First-principles data

Hf4Al2CN (P-3m1) by DFT (PBEsol) => cell volume V 126.6 Å³, number of formula units Z 1
WO3 (P4/nmm) by vdW-DF3-opt1 => cell volume V 112.2 Å³, number of formula units Z 2, volume per atom 14.02 Å³